## S2Se2VW (space group P-6m2, no. 187)
r2SCAN results
total spin moment per formula unit: 0.91 μB

## Si4N5 (space group C2/m)
r2SCAN results
total spin moment per formula unit: 0.00 μB

## MgCu4Sn (space group F-43m)
r2SCAN results
total spin moment per formula unit: 0.00 μB

## aluminum phosphate (AlPO4) (space group R3c, no. 161)
r2SCAN results
total spin moment per formula unit: 0.00 μB

## KLa3NiPtTe3 (space group P-3m1, no. 164)
r2SCAN+D4 results
total spin moment per formula unit: 0.00 μB

## FeHgSn2 (space group Aea2, no. 41)
r2SCAN results
total spin moment per formula unit: 0.00 μB

## As2NbRbSi10Ti4Zr (space group Pmmn, no. 59)
r2SCAN results
total spin moment per formula unit: 0.00 μB

## Bi4As2S3 (space group C2/m)
HSE06+D3 results
total spin moment per formula unit: 0.00 μB

## Au4Hg2S3Se (space group P21, no. 4)
r2SCAN+rVV10 results
total spin moment per formula unit: 0.00 μB

## Pb2Pd (space group I4/mcm, no. 140)
r2SCAN+rVV10 results
total spin moment per formula unit: 0.00 μB

## NiAs-type chromium antimonide
PBEsol results
remark: other calculations of this phase find no net moment
total spin moment per formula unit: 2.81 μB

## CrF3 (space group R-3c)
rev-vdW-DF2 results
remark: in its own antiferromagnetic order
total spin moment per formula unit: 0.00 μB

## BaCMg (space group P4/nmm, no. 129)
r2SCAN results
remark: the magnetic order is undecided
total spin moment per formula unit: 0.54 μB

## AsS2Sc2Sr (space group P-3m1, no. 164)
r2SCAN results
total spin moment per formula unit: 0.00 μB

## N5Nb3TaY (space group R-3m, no. 166)
r2SCAN results
total spin moment per formula unit: 0.00 μB

## Hg7Mg2S7Se2 (space group Imm2, no. 44)
r2SCAN+rVV10 results
total spin moment per formula unit: 0.00 μB

## SrLa2FeO6 (space group R-3)
rSCAN results
remark: another spin order may be lower
total spin moment per formula unit: 4.0 μB

## moganite (silica)
r2SCAN+rVV10 results
total spin moment per formula unit: 0.00 μB

## Bi2Cs2Pb (space group Ibam, no. 72)
r2SCAN results
total spin moment per formula unit: 0.00 μB

## 2H-vanadium diselenide
HSE03 results
remark: other calculations of this phase find no net moment
total spin moment per formula unit: 1.00 μB

## stannite CuInMn2Se4
PBEsol+SOC results
total spin moment per formula unit: 0.00 μB

## INO6Rb2 (space group Pc, no. 7)
r2SCAN+rVV10 results
total spin moment per formula unit: 0.00 μB

## PtSi2As2 (space group Pmmn)
r2SCAN results
total spin moment per formula unit: 0.00 μB

## Mn3(NH3)S3 (space group P21/m)
r2SCAN+rVV10 results
total spin moment per formula unit: 0.00 μB